Calculated properties

According to r2SCAN+rVV10 with HSE06 band edges, Mg on the Tb site (Mg_Tb) in KTbS₂ [#166] has a zero-phonon line energy E_ZPL for capture of an electron by the defect with charge 0 of 2.57 eV, a relaxation energy for electron capture in charge state 0 of 0.89 eV, a ⟨ħω⟩ (e⁻ capture, initial q = 0) of 26 meV, a lower bound on the Huang–Rhys factor S for electron capture in charge state 0 of 34.8, a classical barrier for nonradiative electron capture in the 0 charge state of 0.79 eV and an emission peak energy for radiative electron capture in charge state 0 of 1.68 eV.
According to r2SCAN+rVV10 with HSE06 band edges, Sb on the Te site (Sb_Te) in CsNaTe [#129] has an E_ZPL (hole capture, initial charge -1) of 1.46 eV, a Franck–Condon shift for hole capture at charge -1 of 0.41 eV, an average phonon energy for hole capture in charge state -1 of 17 meV, a lower bound on the HR factor for hole capture at charge -1 of 24.6, a classical barrier for nonradiative hole capture in charge state -1 of 0.66 eV and a peak emission energy E_em for hole capture at charge -1 (if radiative) of 1.05 eV.
At the r2SCAN with HSE06 band edges level, Cr on the Zr site (Cr_Zr) in Cs₂ZrF₆ [#164] shows an E_ZPL (hole capture, initial charge -1) of 4.80 eV, a Franck–Condon shift for hole capture at charge -1 of 1.42 eV, an average phonon energy for hole capture in charge state -1 of 53 meV, a lower bound on the HR factor for hole capture at charge -1 of 26.8, a classical barrier for nonradiative hole capture in charge state -1 of 2.02 eV and a peak emission energy E_em for hole capture at charge -1 (if radiative) of 3.39 eV.
According to r2SCAN with HSE06 band edges, Ni on the Al site (Ni_Al) in La₃BeAlS₇ [#173] has an E_ZPL (hole capture, initial charge -3) of 2.02 eV, a Franck–Condon shift for hole capture at charge -3 of 0.66 eV, a peak emission energy E_em for hole capture at charge -3 (if radiative) of 1.36 eV and a FWHM at room temperature of the luminescence from hole capture by a centre of charge -3 of 0.45 eV.
At the r2SCAN with HSE06 band edges level, an O-site vacancy (V_O) in Ti₃Sn₇O₂₀ [#65] (8o position, fractional coordinates 0.2, 0, 0.3) (remark: further charges may be stable) shows an E_ZPL (hole capture, initial charge 0) of 2.26 eV, a Franck–Condon shift for hole capture at charge 0 of 0.99 eV, an average phonon energy for hole capture in charge state 0 of 58 meV, a lower bound on the HR factor for hole capture at charge 0 of 17.1, a classical barrier for nonradiative hole capture in charge state 0 of 0.40 eV and a peak emission energy E_em for hole capture at charge 0 (if radiative) of 1.26 eV.
According to r2SCAN with HSE06 band edges, In on W's site in AgInW2O8 [P2/c] (remark: further charges may be stable) has a zero-phonon line energy E_ZPL for capture of an electron by the defect with charge -1 of 2.18 eV, a relaxation energy for electron capture in charge state -1 of 0.33 eV, a ⟨ħω⟩ (e⁻ capture, initial q = -1) of 62 meV, a lower bound on the Huang–Rhys factor S for electron capture in charge state -1 of 5.3, a classical barrier for nonradiative electron capture in the -1 charge state of 2.62 eV and an emission peak energy for radiative electron capture in charge state -1 of 1.85 eV.
At the r2SCAN with HSE06 band edges level, a K-site vacancy (V_K) in K₂TeO₃ [#147] (Wyckoff position 1b at (0, 0, 0.5)) (remark: further charges may be stable) shows a zero-phonon line energy E_ZPL for capture of an electron by the defect with charge 0 of 3.29 eV, a relaxation energy for electron capture in charge state 0 of 1.77 eV, a ⟨ħω⟩ (e⁻ capture, initial q = 0) of 39 meV, a lower bound on the Huang–Rhys factor S for electron capture in charge state 0 of 45.1, a classical barrier for nonradiative electron capture in the 0 charge state of 0.33 eV and an emission peak energy for radiative electron capture in charge state 0 of 1.52 eV.
At the r2SCAN with HSE06 band edges level, interstitial O (Oᵢ) in hexagonal SrAl₂O₄ [#173] (remark: further charges may be stable) shows an E_ZPL (hole capture, initial charge -2) of 2.99 eV, a Franck–Condon shift for hole capture at charge -2 of 1.57 eV, a peak emission energy E_em for hole capture at charge -2 (if radiative) of 1.42 eV and a FWHM at room temperature of the luminescence from hole capture by a centre of charge -2 of 0.74 eV.
At the r2SCAN with HSE06 band edges level, an interstitial H atom (Hᵢ) in YCuSe₂ [#10] (remark: further charges may be stable) shows a zero-phonon line energy E_ZPL for capture of an electron by the defect with charge 0 of 0.84 eV, a relaxation energy for electron capture in charge state 0 of 0.27 eV, a ⟨ħω⟩ (e⁻ capture, initial q = 0) of 37 meV, a lower bound on the Huang–Rhys factor S for electron capture in charge state 0 of 7.2, a classical barrier for nonradiative electron capture in the 0 charge state of 0.30 eV and an emission peak energy for radiative electron capture in charge state 0 of 0.57 eV.
According to r2SCAN+rVV10 with HSE06 band edges, a Sb-site vacancy (V_Sb) in Rb₃Sb₂Br₉ [#14] (Wyckoff position 4e at (0.32, 0.51, 0.15)) (remark: further charges may be stable) has a zero-phonon line energy E_ZPL for capture of an electron by the defect with charge -2 of 1.03 eV, a relaxation energy for electron capture in charge state -2 of 1.05 eV, a ⟨ħω⟩ (e⁻ capture, initial q = -2) of 13 meV, a lower bound on the Huang–Rhys factor S for electron capture in charge state -2 of 79.8 and a classical barrier for nonradiative electron capture in the -2 charge state of 0.00 eV.
At the r2SCAN with HSE06 band edges level, a Ga-site vacancy (V_Ga) in CdGaPS [#160] shows an E_ZPL (hole capture, initial charge -2) of 1.06 eV.
At the r2SCAN with HSE06 band edges level, Na on the K site (Na_K) in KNaNdTaO₅ [#129] shows a zero-phonon line energy E_ZPL for capture of an electron by the defect with charge +1 of 3.98 eV, a relaxation energy for electron capture in charge state +1 of 1.75 eV, a ⟨ħω⟩ (e⁻ capture, initial q = +1) of 48 meV, a lower bound on the Huang–Rhys factor S for electron capture in charge state +1 of 36.2, a classical barrier for nonradiative electron capture in the +1 charge state of 0.71 eV and an emission peak energy for radiative electron capture in charge state +1 of 2.23 eV.
According to r2SCAN+rVV10 with HSE06 band edges, a S-site vacancy (V_S) in β-GeS₂ [#14] (Wyckoff position 4e at (0.33, 0.03, 0.8)) has an E_ZPL (hole capture, initial charge -1) of 2.65 eV, a Franck–Condon shift for hole capture at charge -1 of 0.70 eV, an average phonon energy for hole capture in charge state -1 of 26 meV, a lower bound on the HR factor for hole capture at charge -1 of 26.8, a classical barrier for nonradiative hole capture in charge state -1 of 1.35 eV and a peak emission energy E_em for hole capture at charge -1 (if radiative) of 1.95 eV.
According to r2SCAN with HSE06 band edges, Bi on W's site in Bi2W2O9 [Pbcn] has a zero-phonon line energy E_ZPL for capture of an electron by the defect with charge 0 of 2.87 eV, a relaxation energy for electron capture in charge state 0 of 1.24 eV, a ⟨ħω⟩ (e⁻ capture, initial q = 0) of 55 meV, a lower bound on the Huang–Rhys factor S for electron capture in charge state 0 of 22.6, a classical barrier for nonradiative electron capture in the 0 charge state of 0.53 eV and an emission peak energy for radiative electron capture in charge state 0 of 1.62 eV.
At the r2SCAN+rVV10 with HSE06 band edges level, F on O's site in SrBi2O4 [C2/m] (site 4i at 0.33 0 0.58) shows an E_ZPL (hole capture, initial charge -1) of 3.04 eV, a Franck–Condon shift for hole capture at charge -1 of 0.64 eV, an average phonon energy for hole capture in charge state -1 of 38 meV, a lower bound on the HR factor for hole capture at charge -1 of 16.8, a classical barrier for nonradiative hole capture in charge state -1 of 2.27 eV and a peak emission energy E_em for hole capture at charge -1 (if radiative) of 2.40 eV.
At the r2SCAN with HSE06 band edges level, W on Zn's site in Zn2WO4 [C2/c] shows a zero-phonon line energy E_ZPL for capture of an electron by the defect with charge +1 of 1.31 eV, a relaxation energy for electron capture in charge state +1 of 0.45 eV, a ⟨ħω⟩ (e⁻ capture, initial q = +1) of 55 meV and a lower bound on the Huang–Rhys factor S for electron capture in charge state +1 of 8.2.